At the PET-OMat-S (machine-learned potential) level, germanium-II shows a unit-cell volume of 77.38 Å³ and a number of atoms in the cell of 4.

At the r2SCAN+rVV10 level, cadmium monoantimonide in Pbca shows a volume of the unit cell (Z = 8) of 463.7 Å³ and a volume per atom of 28.98 Å³.

At the PBEsol level, Cd₂BaP₂ in I4/mmm shows a unit cell volume of 238.1 Å³ and a number of atoms in the cell of 10.

According to r2SCAN+U, Li3MoCl6 in P-31c has a cell volume V of 410.2 Å³ and a number of atoms in the cell of 20.

According to LDA, Pt3AuZn4 in P4/mmm has a unit-cell volume (Z = 1) of 111.4 Å³.

According to OFR2, KRbAu₂ in P4/mmm has a cell volume V (4 atoms) of 123.9 Å³.

At the vdW-DF level, Mg3La in Fm-3m shows a unit cell volume (16 atoms) of 433.3 Å³.

According to PBE, V₁₁Ga₂Al₃ in P-4m2 has a volume of the unit cell (16 atoms) of 222.6 Å³.

At the r2SCAN level, Mg2NF in P-3m1 shows a unit cell volume (8 atoms) of 96.00 Å³ and a volume per atom of 12.00 Å³.

According to PBEsol, NbAl₂ in P2/m has a unit cell volume of 97.92 Å³, a number of atoms in the cell of 6 and a volume per atom of 16.32 Å³.

According to HSE06, cubic BAs in F-43m has a unit cell volume (8 atoms) of 108.6 Å³.

According to PET-OMat-S (machine-learned potential), B1 rubidium iodide has a unit cell volume of 420.7 Å³, a number of formula units Z of 4 and a volume per atom of 52.58 Å³.

At the PBE+D3(BJ) level, ScIn₂P₂As in P-6m2 shows a unit cell volume (6 atoms) of 161.8 Å³ and a volume per atom of 26.97 Å³.

At the HSE06 level, KO3 in Imm2 shows a unit cell volume (8 atoms) of 153.4 Å³.

According to r2SCAN+U+rVV10, Tl₃VI₆ in R3 has a unit cell volume (hexagonal axes) of 1215 Å³ and a number of formula units Z of 3.

According to PET-OMAD-S (machine-learned potential), CuPt-ordered GaAlAs2 in R3m has a unit-cell volume (hexagonal axes) of 274.0 Å³ and a number of formula units Z of 3.

At the PBEsol level, LaPb₂TaO₆ in R3 shows a conventional cell volume (hexagonal axes, 30 atoms) of 468.7 Å³ and a volume per atom of 15.62 Å³.

According to HSE12, BaSiN2 in I-42d has a cell volume V (Z = 4) of 227.4 Å³.

At the MS1 level, germanium disulphide in Pnnm shows a unit cell volume of 137.0 Å³ and a number of atoms in the cell of 6.

At the PBEsol level, Ba₂CdO₃ in Immm shows a unit cell volume of 214.0 Å³ and a number of formula units Z of 2.

At the r2SCAN level, MnV₃P₂ in I4mm shows a unit cell volume of 154.6 Å³, a number of atoms in the cell of 12 and a volume per atom of 12.89 Å³.

At the PET-OMAD-S (machine-learned potential) level, SiC2N4 in Pn-3m shows a conventional cell volume (Z = 2) of 297.1 Å³.

According to HSE06, BaGeO3 in P212121 has a conventional cell volume (20 atoms) of 344.1 Å³.

At the r2SCAN level, Cr₄C₃N in Fmm2 shows a volume of the unit cell of 258.9 Å³ and a number of formula units Z of 4.

At the r2SCAN level, gallium monoselenide in I4/mmm shows a volume of the unit cell of 163.4 Å³ and a number of atoms in the cell of 8.

According to optB88-vdW, HfSeTe in P3m1 has a cell volume of 86.21 Å³ and a number of atoms in the cell of 3.

According to r2SCAN, Gd₂CSe in R-3m has a cell volume V (hexagonal axes, Z = 3) of 251.3 Å³ and a volume per atom of 20.94 Å³.

At the PBEsol level, Al5P2Sb3 in C2 shows a volume of the conventional unit cell of 504.9 Å³, a number of atoms in the cell of 20 and a volume per atom of 25.25 Å³.

At the r2SCAN+rVV10 level, MgHg₂ZnS₄ in R3m shows a unit-cell volume (hexagonal axes) of 555.4 Å³, a number of formula units Z of 3 and a volume per atom of 23.14 Å³.

At the PET-OMat-S (machine-learned potential) level, In₃GaN₄ in Cm shows a cell volume V of 239.2 Å³ and a number of atoms in the cell of 16.

At the r2SCAN level, AcPO₄ in P6₂22 shows a volume of the conventional unit cell (Z = 3) of 316.3 Å³.

At the PBE level, magnesium monoxide in R-3m shows a unit cell volume (hexagonal axes, 48 atoms) of 463.5 Å³.